Computed values

| Crystal | Symmetry | System | Method | Result | experiment |
|---|---|---|---|---|---|
| cubic KSrHg$_{2}$ | Fm$\bar{3}$m | - | r2SCAN | density 6.73 g/cm³; energy above competing phases 98 meV/atom; cohesive energy 1.22 eV/atom; states at Fermi level 0.94 per eV per atom | - |
| monoclinic Rb$_{2}$K$_{2}$V$_{4}$O$_{11}$ | C2 | - | r2SCAN+U | density 3.33 g/cm³ | - |
| tetragonal CeNi$_{2}$P$_{2}$ | I4/mmm | - | r2SCAN | density 7.20 g/cm³; energy above competing phases 36 meV/atom; cohesive energy 5.08 eV/atom; states at Fermi level 0.48 per eV per atom | - |
| trigonal U$_{3}$CS$_{2}$ | P$\bar{3}$m1 | - | r2SCAN | density 11.14 g/cm³; cohesive energy 6.24 eV/atom; states at Fermi level 0.63 per eV per atom | - |
| orthorhombic LaNiSn | Pnma | - | r2SCAN | density 7.81 g/cm³; cohesive energy 4.60 eV/atom; states at Fermi level 0.68 per eV per atom | - |
| SrSnO3 | Imma | - | r2SCAN | density 6.37 g/cm³; energy above competing phases -36 meV/atom; cohesive energy 5.19 eV/atom | SrSnO3 (orthorhombic, Pnma): density = 6.56 g/cm³ (powder, X-ray density) |
| orthorhombic BaGdCuTe$_{3}$ | Cmcm | - | PBE | density 6.38 g/cm³; energy above competing phases -51 meV/atom; cohesive energy 4.00 eV/atom | - |
| tetragonal NiCr$_{2}$S$_{4}$ | I4$_{1}$/amd | - | r2SCAN+rVV10 | density 4.15 g/cm³; states at Fermi level 0.493 per eV per atom | - |
| hexagonal KCd(CO$_{3}$)F | P$\bar{6}$m2 | - | r2SCAN | density 3.93 g/cm³; energy above competing phases 25 meV/atom; cohesive energy 4.62 eV/atom | - |
| orthorhombic NaMoO$_{2}$(IO$_{4}$) | P2$_{1}$2$_{1}$2 | - | r2SCAN+rVV10 | density 4.56 g/cm³; energy above competing phases 21 meV/atom; cohesive energy 4.33 eV/atom | - |
| orthorhombic Na$_{2}$VF$_{4}$ | Cmmm | - | r2SCAN+U | density 2.94 g/cm³; energy above competing phases 30 meV/atom | - |
| tetragonal RbVF$_{4}$ | P4/mbm | - | r2SCAN+U | density 3.81 g/cm³ | - |
| orthorhombic ZrTe$_{5}$ | Cmcm | - | optB86b-vdW | density 6.03 g/cm³; energy above competing phases -10 meV/atom; states at Fermi level 0.05 per eV per atom | density = 6.102 g/cm³ (X-ray lattice constants) |
| Ca5Sn3 | I4/mcm | no spin | r2SCAN | density 3.76 g/cm³; cohesive energy 3.25 eV/atom; states at Fermi level 0.986 per eV per atom | - |
| AgAuTe | P21/c | - | r2SCAN+rVV10 | density 10.31 g/cm³; cohesive energy 3.19 eV/atom; states at Fermi level 0.062 per eV per atom | - |
| monoclinic Li$_{2}$Mg(CO$_{3}$)$_{2}$ | C2/m | - | r2SCAN | density 2.47 g/cm³; energy above competing phases 33 meV/atom; cohesive energy 5.45 eV/atom | - |